DFT results

LiZn2F5 in Cmcm was studied in r2SCAN, where its bulk modulus equals 72 GPa.

Within r2SCAN, Sr2RhPdAl4 in Amm2 is found to have an electrons per atom (filled shells, Rh 4d) of 8.6, a band centre from the Fermi level (filled shells, Rh 4d) of -2.63 eV, an electrons per atom (filled shells, Pd 4d) of 9.4, a band centre from the Fermi level (filled shells, Pd 4d) of -3.83 eV, an electrons per atom (filled shells, Al 3p) of 2.4 and a band centre from the Fermi level (filled shells, Al 3p) of -2.59 eV.

Within r2SCAN, a (11-22)-oriented surface of Zr2Sc3Si3 in P63/mcm is found to have a surface energy of 1.6 J/m².

Tl6PdTe2 in Fm-3m was studied in r2SCAN+rVV10, where its shear modulus equals 11 GPa and its Young's modulus equals 29 GPa.

RhYSi in P21/c was studied in r2SCAN, where its electrons per atom (filled shells, Y 4d) equals 2.0, its band centre from the Fermi level (filled shells, Y 4d) equals -2.70 eV, its electrons per atom (filled shells, Rh 4d) equals 8.4, its band centre from the Fermi level (filled shells, Rh 4d) equals -3.03 eV, its electrons per atom (filled shells, Si 3p) equals 2.9 and its band centre from the Fermi level (filled shells, Si 3p) equals -3.46 eV.

Ba3PdIn3Sn2 in P-62m was studied in r2SCAN, where its electrons per atom (filled shells, Ba 5p) equals 6.0, its band centre from the Fermi level (filled shells, Ba 5p) equals -13.59 eV, its electrons per atom (filled shells, Pd 4d) equals 9.4, its band centre from the Fermi level (filled shells, Pd 4d) equals -2.58 eV, its electrons per atom (filled shells, In 5s) equals 1.3 and its band centre from the Fermi level (filled shells, In 5s) equals -5.16 eV.

Ga6Mg2Ge in Immm was studied in r2SCAN, where its width of hyperbolic range equals 0.00 eV and its mean interband ε2 from 800 to 2500 nm equals 91.

V3O2F6 in P-1 was studied in r2SCAN+U shifted to the HSE06 gap, where its refractive index at 589 nm (at 38° from c) equals 2.02, its refractive index at 589 nm (at 31° from b) equals 2.18 and its refractive index at 589 nm (at 33° from a) equals 2.68.

ordered Ba3GeBr1.5Cl0.5 in C2/m was studied in r2SCAN+rVV10, where its formation energy equals -1.6 eV per atom.

A 2D slab of ordered HfS1.5Se0.5 in P-3m1 (1 layer) was studied in rev-vdW-DF2, where its surface electron affinity equals 5.4 eV.

AgCuBaGe2 in I-4m2 was studied in r2SCAN, where its states at the Fermi level equals 0.36 per eV per atom.

Within r2SCAN+U, K2CoV2O7 in P-421m is found to have a rms displacement at 298 K (O, c) of 0.133 Å and a rms displacement at 298 K (O, perpendicular to c) of 0.138 Å.

InSc2YC in P4/mmm was studied in optB86b-vdW, where its density of states within about 0.4 eV of the Fermi level equals 0.359 states/eV per atom.

P21/c LaTaO4(001) on P-3m1 BaMg2Sb2(10-11) was studied in r2SCAN+rVV10 with HSE06 band edges, where its valence offset (film less substrate) equals -4.21 eV and its conduction offset (film less substrate) equals -0.37 eV.

CdCaNa2As2 in Pmc21 was studied in r2SCAN, where its nearest neighbours (Cd–As) equals 2.70 Å, its nearest neighbours (Na–As) equals 2.91 Å and its nearest neighbours (Ca–As) equals 2.96 Å.

Within r2SCAN with HSE06 band edges, Mo substituting for As in MgZn2As2O8 in P21/c is found to have an emission width at 300 K (hole capture at charge 0) of 0.80 eV.